DFT (r2SCAN) predicts that TiNbRu2 (space group P4/mmm, #123) has a volume of the unit cell (4 atoms) of 60.17 Å³ and a volume per atom of 15.04 Å³.

DFT-PBEsol predicts that YScF6 (space group Fm-3m) has a unit-cell volume (Z = 4) of 582.4 Å³ and a volume per atom of 18.20 Å³.

DFT (r2SCAN) gives CdO (space group R3m, #160) a volume of the unit cell (hexagonal axes) of 297.2 Å³ and a number of formula units Z of 9.

PET-OMat-S (machine-learned potential) predicts that La2Ru4Si3GeN2 (space group Amm2) has a conventional cell volume (24 atoms) of 398.3 Å³.

DFT-PBEsol predicts that ScGaO3 (space group R3c, #161) has a unit cell volume (hexagonal axes) of 318.5 Å³ and a number of formula units Z of 6.

PBE+U gives Zn2Cr3CoO8 (space group C2/m, #12) a cell volume V (28 atoms) of 296.0 Å³.

r2SCAN+rVV10 predicts that ZrTe2S (space group P21/m, #11) has a cell volume (Z = 2) of 219.8 Å³ and a volume per atom of 27.48 Å³.

HISS+SOC gives NbPd2Al (space group P4/mmm, #123) a unit cell volume (Z = 1) of 59.81 Å³.

DFT-PBE predicts that Sc8AlGaN10 (space group R-3m, #166) has a cell volume V (hexagonal axes) of 661.4 Å³, a number of formula units Z of 3 and a volume per atom of 11.02 Å³.

PET-MAD-S 1.6 (machine-learned potential) predicts that Li8Po3Te (space group Pm-3m, #221) has a cell volume V (12 atoms) of 295.0 Å³.

DFT (r2SCAN) predicts that Zr2TaN3 (space group C2/m, #12) has a cell volume of 138.2 Å³ and a number of atoms in the cell of 12.

PET-MAD-S 1.6 (machine-learned potential) predicts that ZrTi2W (space group P4/mmm, #123) has a volume of the unit cell of 73.18 Å³, a number of formula units Z of 1 and a volume per atom of 18.30 Å³.

vdW-DF2 predicts that SrCa3S4 (space group P4/mmm, #123) has a unit-cell volume of 207.0 Å³ and a number of atoms in the cell of 8.

DFT (r2SCAN) predicts that Pd4Si (space group P4/nbm, #125) has a unit cell volume (10 atoms) of 150.2 Å³.

RPBE predicts that tetragonal PbTiO3 (remark: it relaxed far from the starting structure) has a volume of the conventional unit cell of 75.00 Å³ and a number of formula units Z of 1.

DFT (r2SCAN) predicts that Hf3Pt2NiAl3 (space group P-62m, #189) has a volume of the conventional unit cell of 150.8 Å³ and a number of atoms in the cell of 9.